## SrNb2O4 (Pbcm)
r2SCAN meta-GGA results
Eb (hydrogenic acceptor): 70.3 meV
aB* of a hydrogen-like acceptor: 8.6 angstrom
effective static dielectric constant seen by a point charge: 12.2